First-principles data

| crystal | symmetry | method | result |
|---|---|---|---|
| GaNaTeS | Ima2, no. 46 | r2SCAN+rVV10 | cell volume (16 atoms) 396.8 Å³ |
| InS | Fm-3m | PET-MAD-S 1.6 (machine-learned potential) | cell volume 179.2 Å³; number of atoms in the cell 8 |
| Ba4UTi3O12 | I4/mmm | r2SCAN+U | cell volume 556.4 Å³; number of formula units Z 2 |
| NbAcO4 | P2/c, no. 13 | r2SCAN | cell volume (Z = 2) 177.1 Å³; volume per atom 14.76 Å³ |
| potassium hexafluoronickelate(III) | R-3m, no. 166 | r2SCAN+U | cell volume (hexagonal axes, 30 atoms) 509.7 Å³ |
| In3AuAs2Se2 | P-4m2, no. 115 | r2SCAN | cell volume (Z = 1) 224.8 Å³; volume per atom 28.09 Å³ |
| CuIr2Sc3 | P4/mmm, no. 123 | PET-OMAD-S (machine-learned potential) | cell volume (6 atoms) 98.24 Å³; volume per atom 16.37 Å³ |
| ZrBrCl | R3m | PET-OMat-S+D3(BJ) (machine-learned potential) | cell volume (hexagonal axes) 204.4 Å³; number of atoms in the cell 9 |
| beta-germanium nitride | - | PBE | cell volume 178.2 Å³; number of atoms in the cell 14 |
| YTaMoW3 | R3m | MACE-MPA-0 (machine-learned potential) | cell volume (hexagonal axes) 334.4 Å³; number of atoms in the cell 18 |
| Cd2Zn3Se2Te3 | Cm | revPBE | cell volume 604.0 Å³; number of formula units Z 2 |
| LiCsO | Cmce, no. 64 | optB86b-vdW | cell volume (24 atoms) 470.6 Å³; volume per atom 19.61 Å³ |
| Zr3NbO8 | Pmm2, no. 25 | LDA | cell volume 127.5 Å³; number of formula units Z 1 |
| strontium zinc niobate | P-3m1, no. 164 | MACE-MPA-0+D3(BJ) (machine-learned potential) | cell volume 197.9 Å³; number of atoms in the cell 15 |
| NbCo5 | Cmmm | PBEsol | cell volume 135.1 Å³; number of formula units Z 2; volume per atom 11.26 Å³ |
| V2SnS5Te | P3m1, no. 156 | rev-vdW-DF2 | cell volume (9 atoms) 179.0 Å³ |